First-principles data

| crystal | space group | method | remark | result |
|---|---|---|---|---|
| CsTlF2 | Amm2, No. 38 | DFT (LDA) | - | unit cell volume (8 atoms) 183.0 Å³ |
| Ra8In8O19 | Cm, No. 8 | DFT (r2SCAN) | - | unit cell volume 1265 Å³; number of formula units Z 2 |
| HfScAs | Pmm2, No. 25 | DFT (PBEsol) | - | unit cell volume 112.8 Å³; number of formula units Z 2 |
| Y2CuAu3 | Cm | DFT (r2SCAN) | - | unit cell volume 246.6 Å³; number of atoms in the cell 12; volume per atom 20.55 Å³ |
| Pd2Cu2Zn7 | Imm2, No. 44 | DFT (r2SCAN) | - | unit cell volume (22 atoms) 305.4 Å³ |
| Sn3S4Se2 | C2/m, No. 12 | r²SCAN+D3(BJ) | - | unit cell volume (Z = 2) 436.9 Å³ |
| Pt5Cu4 | I4/mmm | DFT (PBEsol) | - | unit cell volume (18 atoms) 244.0 Å³ |
| SrRu2Ga5 | Immm, No. 71 | DFT (r2SCAN) | - | unit cell volume 297.6 Å³; number of atoms in the cell 16; volume per atom 18.60 Å³ |
| WMoAl2 | Pmmm, No. 47 | optPBE-vdW | - | unit cell volume 62.26 Å³; number of formula units Z 1; volume per atom 15.57 Å³ |
| B2 thallium chloride | - | DFT (PBEsol) | - | unit cell volume (2 atoms) 53.42 Å³ |
| NiAs-type chromium antimonide | - | MACE-MPA-0 (machine-learned potential) | - | unit cell volume 84.93 Å³; number of atoms in the cell 4; volume per atom 21.23 Å³ |
| Na2Mg2CO | R3m, No. 160 | SevenNet-0 (machine-learned potential) | - | unit cell volume (hexagonal axes) 281.7 Å³; number of formula units Z 3 |
| CsCl-type ruthenium aluminide | - | DFT (PBE) | - | unit cell volume 27.20 Å³; number of atoms in the cell 2 |
| CaY2Ir6 | I4_1/amd, No. 141 | DFT (PBE) | - | unit cell volume (36 atoms) 653.4 Å³ |
| rokühnite (H4FeO2Cl2) | - | rSCAN | doubtful: it relaxed to a cell whose proportions differ from the given one's by over 8% | unit cell volume (18 atoms) 214.6 Å³ |
| Hg2GePbP4 | I-4, No. 82 | DFT (PBEsol) | - | unit cell volume 390.3 Å³; number of formula units Z 2 |
| MgHgSeTe | Pmm2, No. 25 | DFT (LDA) | - | unit cell volume 120.4 Å³; number of formula units Z 1; volume per atom 30.09 Å³ |
| MgAl2Se2S2 | P-4, No. 81 | hybrid DFT (HSE06) | - | unit cell volume (Z = 2) 332.9 Å³; volume per atom 23.78 Å³ |
| Pb3ZrO8 | P2/c, No. 13 | hybrid DFT (HSE06) | - | unit cell volume (24 atoms) 317.5 Å³; volume per atom 13.23 Å³ |
| ZrTi2Pd3Zn6 | Imm2, No. 44 | N12 | - | unit cell volume 359.4 Å³; number of atoms in the cell 24; volume per atom 14.97 Å³ |
| ScVHg | I4mm, No. 107 | PET-OMat-S (machine-learned potential) | not the ground state | unit cell volume 115.0 Å³; number of atoms in the cell 6 |
| Cu2In3Bi | Fmm2, No. 42 | hybrid DFT (HSE06) | - | unit cell volume 508.4 Å³; number of formula units Z 4; volume per atom 21.18 Å³ |
| thallium hexafluoroarsenate | R-3, No. 148 | hybrid DFT (HSE06) | - | unit cell volume (hexagonal axes) 395.7 Å³; number of atoms in the cell 24 |
| phosphorus | P-3m1, No. 164 | DFT (LDA) | - | unit cell volume (2 atoms) 35.59 Å³ |
| SrSm2BeO5 | Pna2_1, No. 33 | hybrid DFT (HSE06) | - | unit cell volume 440.3 Å³; number of formula units Z 4; volume per atom 12.23 Å³ |
| Pt3Zn2Ga | P-3m1, No. 164 | DFT (r2SCAN) | - | unit cell volume 86.16 Å³; number of atoms in the cell 6; volume per atom 14.36 Å³ |
| Nb3Pd2 | I4/mmm, No. 139 | PET-OMAD-S (machine-learned potential) | - | unit cell volume (Z = 2) 161.3 Å³ |
| ZnGeS3 | R3c, No. 161 | DFT (PBE) | - | unit cell volume (hexagonal axes) 563.2 Å³; number of formula units Z 6; volume per atom 18.77 Å³ |
| Ni2Cu2Be3Ge | P4/mmm, No. 123 | DFT (r2SCAN) | - | unit cell volume 82.56 Å³; number of atoms in the cell 8; volume per atom 10.32 Å³ |
| Ag2MgSnSTe3 | Cc | hybrid DFT (HSE06) | - | unit cell volume 992.5 Å³; number of formula units Z 4; volume per atom 31.02 Å³ |
| NiAs-type BeTe | P63/mmc | DFT (PBEsol) | - | unit cell volume (4 atoms) 74.89 Å³ |
| Nb2CoIr3 | R-3m, No. 166 | AM05 | - | unit cell volume (hexagonal axes, Z = 3) 266.4 Å³ |